DFT results

fluorite-type CoSi₂ / SevenNet-l3i5 (machine-learned potential) / unit-cell volume (Z = 4) 154.6 Å³
Cs₂KRbCa₄Sb₄ (space group I4mm) / DFT (r2SCAN) / volume of the conventional unit cell (24 atoms) 1009 Å³
Ag₃ZnO₂ (space group Pc) / DFT (r2SCAN) / volume of the conventional unit cell 1028 Å³ / number of atoms in the cell 72
MgAg₂SnSe₄ (space group P4̄2m) / DFT (r2SCAN) / unit cell volume (8 atoms) 219.1 Å³
Cs₁₂GaGe₄NbS₁₈ (space group Cm) / r2SCAN+rVV10 / volume of the unit cell (72 atoms) 2426 Å³
In₄AlGaN₆ (space group Pm) / hybrid DFT (HSE06) / cell volume V 165.7 Å³ / number of formula units Z 1
tetragonal YC₂ (space group I4/mmm) / MACE-MPA-0 (machine-learned potential) / volume of the conventional unit cell 83.79 Å³ / number of formula units Z 2 / volume per atom 13.97 Å³
Zr₃Cu₄Ge₂ (space group P6̄2m) / HISS / cell volume (9 atoms) 142.7 Å³
HfPd2In (space group P4/mmm) / r2SCAN+SOC / unit cell volume 72.32 Å³ / number of formula units Z 1
YAgSe₂ (space group P4̄2₁m) / hybrid DFT (HSE06) / cell volume 196.5 Å³ / number of formula units Z 2 / volume per atom 24.57 Å³
SrSc2B2O7 (space group R32) / DFT (r2SCAN) / conventional cell volume (hexagonal axes, 36 atoms) 598.3 Å³
InAl2P2Sb (space group I-4m2) / DFT (PBEsol) / conventional cell volume (12 atoms) 297.6 Å³